First-principles data

- LiH₃As₂O₇ (C2/m): r²SCAN Li a-axis RMS displacement at 298 K 0.136 Å, b-axis RMS displacement of Li at 298 K 0.135 Å, root-mean-square displacement of lithium along the c axis at 298 K 0.120 Å, H a-axis RMS displacement at 298 K 0.167 Å, b-axis RMS displacement of H at 298 K 0.164 Å, root-mean-square displacement of hydrogen along the c axis at 298 K 0.155 Å
- K₃VBr₆ (R3̄c): r²SCAN+U+rVV10 root-mean-square displacement of potassium along the c axis at 298 K 0.195 Å, r.m.s. amplitude of thermal vibration of K transverse to the c-axis at T = 298 K 0.167 Å, root-mean-square displacement of vanadium along the c axis at 298 K 0.139 Å, r.m.s. amplitude of thermal vibration of V transverse to the c-axis at T = 298 K 0.118 Å, root-mean-square displacement of bromine along the c axis at 298 K 0.168 Å, r.m.s. amplitude of thermal vibration of Br transverse to the c-axis at T = 298 K 0.153 Å
- Ti₂GaC MAX phase (P6₃/mmc): r²SCAN root-mean-square displacement of titanium along the c axis at 298 K 0.056 Å, r.m.s. amplitude of thermal vibration of Ti transverse to the c-axis at T = 298 K 0.055 Å, root-mean-square displacement of gallium along the c axis at 298 K 0.062 Å, r.m.s. amplitude of thermal vibration of Ga transverse to the c-axis at T = 298 K 0.104 Å, root-mean-square displacement of carbon along the c axis at 298 K 0.068 Å, r.m.s. amplitude of thermal vibration of C transverse to the c-axis at T = 298 K 0.059 Å
- Ba₂Sc₂O₅ (Ima2): r²SCAN Ba a-axis RMS displacement at 298 K 0.076 Å, b-axis RMS displacement of Ba at 298 K 0.085 Å, root-mean-square displacement of barium along the c axis at 298 K 0.089 Å, Sc a-axis RMS displacement at 298 K 0.082 Å, b-axis RMS displacement of Sc at 298 K 0.072 Å, root-mean-square displacement of scandium along the c axis at 298 K 0.071 Å
- LiCeO₂ (P2₁/c): r²SCAN+U Li a-axis RMS displacement at 298 K 0.100 Å, b-axis RMS displacement of Li at 298 K 0.093 Å, root-mean-square displacement of lithium along the c axis at 298 K 0.151 Å, Ce a-axis RMS displacement at 298 K 0.069 Å, b-axis RMS displacement of Ce at 298 K 0.068 Å, root-mean-square displacement of cerium along the c axis at 298 K 0.072 Å
- BaSi₆ON₈ (Imm2): r²SCAN Ba a-axis RMS displacement at 298 K 0.108 Å, b-axis RMS displacement of Ba at 298 K 0.106 Å, root-mean-square displacement of barium along the c axis at 298 K 0.099 Å, Si a-axis RMS displacement at 298 K 0.053 Å, b-axis RMS displacement of Si at 298 K 0.054 Å, root-mean-square displacement of silicon along the c axis at 298 K 0.052 Å
- NiPt₂Se₆ (C2/m): r²SCAN+rVV10 Ni a-axis RMS displacement at 298 K 0.102 Å, b-axis RMS displacement of Ni at 298 K 0.078 Å, root-mean-square displacement of nickel along the c axis at 298 K 0.086 Å, Pt a-axis RMS displacement at 298 K 0.097 Å, b-axis RMS displacement of Pt at 298 K 0.068 Å, root-mean-square displacement of platinum along the c axis at 298 K 0.084 Å
- Ca3Mn2O7 (Cmc21): r²SCAN+U O a-axis RMS displacement at 298 K 0.081 Å, b-axis RMS displacement of O at 298 K 0.079 Å, root-mean-square displacement of oxygen along the c axis at 298 K 0.082 Å
- SrBiO₃ (P2₁/c): r²SCAN O a-axis RMS displacement at 298 K 0.106 Å, b-axis RMS displacement of O at 298 K 0.107 Å, root-mean-square displacement of oxygen along the c axis at 298 K 0.113 Å
- Bi₂IrO₆ (Pc): r²SCAN O a-axis RMS displacement at 298 K 0.096 Å, b-axis RMS displacement of O at 298 K 0.087 Å, root-mean-square displacement of oxygen along the c axis at 298 K 0.092 Å
- SrMgCoF₆ (P3̄1c): r²SCAN+U root-mean-square displacement of fluorine along the c axis at 298 K 0.131 Å, r.m.s. amplitude of thermal vibration of F transverse to the c-axis at T = 298 K 0.118 Å
- SrFe₂OS₂ (Pmmn): r²SCAN O a-axis RMS displacement at 298 K 0.104 Å, b-axis RMS displacement of O at 298 K 0.090 Å, root-mean-square displacement of oxygen along the c axis at 298 K 0.106 Å, S a-axis RMS displacement at 298 K 0.092 Å, b-axis RMS displacement of S at 298 K 0.099 Å, root-mean-square displacement of sulfur along the c axis at 298 K 0.094 Å
- Na₅Gd₄Si₄O₁₆F (I4̄): r²SCAN root-mean-square displacement of oxygen along the c axis at 298 K 0.095 Å, r.m.s. amplitude of thermal vibration of O transverse to the c-axis at T = 298 K 0.093 Å, root-mean-square displacement of fluorine along the c axis at 298 K 0.131 Å, r.m.s. amplitude of thermal vibration of F transverse to the c-axis at T = 298 K 0.093 Å
- Sr6Te5Se (C2/m): r²SCAN+rVV10 Sr a-axis RMS displacement at 298 K 0.109 Å, b-axis RMS displacement of Sr at 298 K 0.109 Å, root-mean-square displacement of strontium along the c axis at 298 K 0.109 Å, Te a-axis RMS displacement at 298 K 0.104 Å, b-axis RMS displacement of Te at 298 K 0.104 Å, root-mean-square displacement of tellurium along the c axis at 298 K 0.104 Å
- Ca2Sn3O8 (P63mc): r²SCAN root-mean-square displacement of calcium along the c axis at 298 K 0.096 Å, r.m.s. amplitude of thermal vibration of Ca transverse to the c-axis at T = 298 K 0.082 Å, root-mean-square displacement of tin along the c axis at 298 K 0.088 Å, r.m.s. amplitude of thermal vibration of Sn transverse to the c-axis at T = 298 K 0.062 Å, root-mean-square displacement of oxygen along the c axis at 298 K 0.099 Å, r.m.s. amplitude of thermal vibration of O transverse to the c-axis at T = 298 K 0.082 Å
- MnFeP₄O₁₂ (C2/c): r²SCAN+U P a-axis RMS displacement at 298 K 0.085 Å, b-axis RMS displacement of P at 298 K 0.080 Å, root-mean-square displacement of phosphorus along the c axis at 298 K 0.095 Å, O a-axis RMS displacement at 298 K 0.116 Å, b-axis RMS displacement of O at 298 K 0.124 Å, root-mean-square displacement of oxygen along the c axis at 298 K 0.118 Å
- BaCaSi (P4/nmm): r²SCAN root-mean-square displacement of barium along the c axis at 298 K 0.118 Å, r.m.s. amplitude of thermal vibration of Ba transverse to the c-axis at T = 298 K 0.157 Å, root-mean-square displacement of calcium along the c axis at 298 K 0.123 Å, r.m.s. amplitude of thermal vibration of Ca transverse to the c-axis at T = 298 K 0.105 Å, root-mean-square displacement of silicon along the c axis at 298 K 0.109 Å, r.m.s. amplitude of thermal vibration of Si transverse to the c-axis at T = 298 K 0.115 Å
- Ca₃Al₃SbSi₂O₁₄ (P321): r²SCAN root-mean-square displacement of calcium along the c axis at 298 K 0.085 Å, r.m.s. amplitude of thermal vibration of Ca transverse to the c-axis at T = 298 K 0.103 Å, root-mean-square displacement of aluminum along the c axis at 298 K 0.068 Å, r.m.s. amplitude of thermal vibration of Al transverse to the c-axis at T = 298 K 0.076 Å, root-mean-square displacement of antimony along the c axis at 298 K 0.056 Å, r.m.s. amplitude of thermal vibration of Sb transverse to the c-axis at T = 298 K 0.067 Å
- Ta₃Sb(PO₄)₆ (R3): r²SCAN root-mean-square displacement of tantalum along the c axis at 298 K 0.071 Å, r.m.s. amplitude of thermal vibration of Ta transverse to the c-axis at T = 298 K 0.072 Å, root-mean-square displacement of antimony along the c axis at 298 K 0.088 Å, r.m.s. amplitude of thermal vibration of Sb transverse to the c-axis at T = 298 K 0.089 Å, root-mean-square displacement of phosphorus along the c axis at 298 K 0.087 Å, r.m.s. amplitude of thermal vibration of P transverse to the c-axis at T = 298 K 0.081 Å
- La2SiO5 (C2/c): r²SCAN O a-axis RMS displacement at 298 K 0.115 Å, b-axis RMS displacement of O at 298 K 0.111 Å, root-mean-square displacement of oxygen along the c axis at 298 K 0.111 Å
- CaYRh₂Zn (Imm2): r²SCAN Ca a-axis RMS displacement at 298 K 0.099 Å, b-axis RMS displacement of Ca at 298 K 0.096 Å, root-mean-square displacement of calcium along the c axis at 298 K 0.094 Å, Y a-axis RMS displacement at 298 K 0.094 Å, b-axis RMS displacement of Y at 298 K 0.095 Å, root-mean-square displacement of yttrium along the c axis at 298 K 0.096 Å
- PrCuS2 (P21/c): r²SCAN S a-axis RMS displacement at 298 K 0.088 Å, b-axis RMS displacement of S at 298 K 0.083 Å, root-mean-square displacement of sulfur along the c axis at 298 K 0.087 Å
- Ag₂MgSnS₄ (I4̄): r²SCAN root-mean-square displacement of sulfur along the c axis at 298 K 0.135 Å, r.m.s. amplitude of thermal vibration of S transverse to the c-axis at T = 298 K 0.126 Å
- Na₂PbI₄ (Cmmm): r²SCAN+rVV10 Na a-axis RMS displacement at 298 K 0.180 Å, b-axis RMS displacement of Na at 298 K 0.188 Å, root-mean-square displacement of sodium along the c axis at 298 K 0.175 Å, Pb a-axis RMS displacement at 298 K 0.165 Å, b-axis RMS displacement of Pb at 298 K 0.155 Å, root-mean-square displacement of lead along the c axis at 298 K 0.141 Å
- MgFe(SeO₄)₂ (I4̄m2): r²SCAN+U root-mean-square displacement of magnesium along the c axis at 298 K 0.103 Å, r.m.s. amplitude of thermal vibration of Mg transverse to the c-axis at T = 298 K 0.114 Å, root-mean-square displacement of iron along the c axis at 298 K 0.091 Å, r.m.s. amplitude of thermal vibration of Fe transverse to the c-axis at T = 298 K 0.098 Å, root-mean-square displacement of selenium along the c axis at 298 K 0.077 Å, r.m.s. amplitude of thermal vibration of Se transverse to the c-axis at T = 298 K 0.089 Å
- SrCo3(P2O7)2 (P21/c): r²SCAN+U P a-axis RMS displacement at 298 K 0.067 Å, b-axis RMS displacement of P at 298 K 0.071 Å, root-mean-square displacement of phosphorus along the c axis at 298 K 0.064 Å, O a-axis RMS displacement at 298 K 0.088 Å, b-axis RMS displacement of O at 298 K 0.089 Å, root-mean-square displacement of oxygen along the c axis at 298 K 0.087 Å
- Zn2FeCr3O8 (R-3m): r²SCAN+U root-mean-square displacement of zinc along the c axis at 298 K 0.071 Å, r.m.s. amplitude of thermal vibration of Zn transverse to the c-axis at T = 298 K 0.070 Å, root-mean-square displacement of iron along the c axis at 298 K 0.058 Å, r.m.s. amplitude of thermal vibration of Fe transverse to the c-axis at T = 298 K 0.069 Å, root-mean-square displacement of chromium along the c axis at 298 K 0.058 Å, r.m.s. amplitude of thermal vibration of Cr transverse to the c-axis at T = 298 K 0.056 Å
- BiAlRhO₆ (P3̄1c): r²SCAN root-mean-square displacement of oxygen along the c axis at 298 K 0.079 Å, r.m.s. amplitude of thermal vibration of O transverse to the c-axis at T = 298 K 0.072 Å
- 8H-ZnS (P63mc): r²SCAN root-mean-square displacement of zinc along the c axis at 298 K 0.102 Å, r.m.s. amplitude of thermal vibration of Zn transverse to the c-axis at T = 298 K 0.102 Å, root-mean-square displacement of sulfur along the c axis at 298 K 0.090 Å, r.m.s. amplitude of thermal vibration of S transverse to the c-axis at T = 298 K 0.090 Å
- Na₄Li₅(BO₃)₃ (C2/c): r²SCAN Na a-axis RMS displacement at 298 K 0.134 Å, b-axis RMS displacement of Na at 298 K 0.122 Å, root-mean-square displacement of sodium along the c axis at 298 K 0.123 Å, Li a-axis RMS displacement at 298 K 0.107 Å, b-axis RMS displacement of Li at 298 K 0.109 Å, root-mean-square displacement of lithium along the c axis at 298 K 0.114 Å
- K₄ZnP₂ (R3̄m): r²SCAN+rVV10 root-mean-square displacement of potassium along the c axis at 298 K 0.199 Å, r.m.s. amplitude of thermal vibration of K transverse to the c-axis at T = 298 K 0.161 Å, root-mean-square displacement of zinc along the c axis at 298 K 0.132 Å, r.m.s. amplitude of thermal vibration of Zn transverse to the c-axis at T = 298 K 0.138 Å, root-mean-square displacement of phosphorus along the c axis at 298 K 0.133 Å, r.m.s. amplitude of thermal vibration of P transverse to the c-axis at T = 298 K 0.153 Å
- PrCrGe₃ (P6₃/mmc): r²SCAN root-mean-square displacement of praseodymium along the c axis at 298 K 0.098 Å, r.m.s. amplitude of thermal vibration of Pr transverse to the c-axis at T = 298 K 0.089 Å, root-mean-square displacement of chromium along the c axis at 298 K 0.078 Å, r.m.s. amplitude of thermal vibration of Cr transverse to the c-axis at T = 298 K 0.082 Å, root-mean-square displacement of germanium along the c axis at 298 K 0.095 Å, r.m.s. amplitude of thermal vibration of Ge transverse to the c-axis at T = 298 K 0.078 Å